r²SCAN predicts that monoclinic PSbSc4Te2 (P2/m, monoclinic) has a mean interband ε2 from 800 to 2500 nm of 7.6. r²SCAN predicts that Y2MgGe2 (P4/mbm) has a mean interband ε2 from 800 to 2500 nm of 16. r²SCAN predicts that rhombohedral PS3Sc8Te3 (R-3m, rhombohedral) has a mean interband ε2 from 800 to 2500 nm of 23. r²SCAN predicts that tetragonal CoIr3 intermetallic (P4/mmm, tetragonal) has a mean interband ε2 from 800 to 2500 nm of 79. r²SCAN gives hexagonal Hf3Zr2Pt3 intermetallic (P6_3/mcm, hexagonal) a mean interband ε2 from 800 to 2500 nm of 34. r²SCAN gives MgSi (P21/m) a mean interband ε2 from 800 to 2500 nm of 17. r²SCAN+rVV10 gives Ca2As (Fm-3m) a mean interband ε2 from 800 to 2500 nm of 0.65. r²SCAN gives rhombohedral BCa2Pt6Si (R-3m, rhombohedral) a mean interband ε2 from 800 to 2500 nm of 31. r²SCAN gives Cu6Ag (I4/mmm) a mean interband ε2 from 800 to 2500 nm of 4.0. r²SCAN gives BaRu2Si2 (I4/mmm) a mean interband ε2 from 800 to 2500 nm of 15. r²SCAN gives tetragonal NiRhCu2 intermetallic (P4mm, tetragonal) a mean interband ε2 from 800 to 2500 nm of 63. r²SCAN gives tetragonal barium gold aluminum germanide (Ba2Au2Al6Ge3) (I4mm, tetragonal) a mean interband ε2 from 800 to 2500 nm of 24. r²SCAN predicts that δ-Al3Ni2 (P-3m1, trigonal) has a mean interband ε2 from 800 to 2500 nm of 16. r²SCAN gives tetragonal Ta2RhPt intermetallic (P4/mmm, tetragonal) a mean interband ε2 from 800 to 2500 nm of 19. r²SCAN gives VNiRuIr (Pmmm) a mean interband ε2 from 800 to 2500 nm of 65. r²SCAN predicts that Zr2V3Mo (R-3m) has a mean interband ε2 from 800 to 2500 nm of 51. r²SCAN gives monoclinic Pd5Cu2Zn2 intermetallic (Cm, monoclinic) a mean interband ε2 from 800 to 2500 nm of 43. r²SCAN predicts that orthorhombic Ag2Au2Al intermetallic (Cmc2_1, orthorhombic) has a mean interband ε2 from 800 to 2500 nm of 42. r²SCAN gives Sc2Pd8P (Immm) a mean interband ε2 from 800 to 2500 nm of 28. r²SCAN predicts that orthorhombic Rh5PdGa6 intermetallic (Immm, orthorhombic) has a mean interband ε2 from 800 to 2500 nm of 25. r²SCAN gives tetragonal NbVW6 intermetallic (P4/mmm, tetragonal) a mean interband ε2 from 800 to 2500 nm of 31. r²SCAN gives Sr2PdCu3Sb4 (P-4m2) a mean interband ε2 from 800 to 2500 nm of 29. r²SCAN predicts that monoclinic W2RhPt2 intermetallic (C2/m, monoclinic) has a mean interband ε2 from 800 to 2500 nm of 59. r²SCAN gives hexagonal zirconium copper germanide (Zr3Cu4Ge2) (P-62m, hexagonal) a mean interband ε2 from 800 to 2500 nm of 28.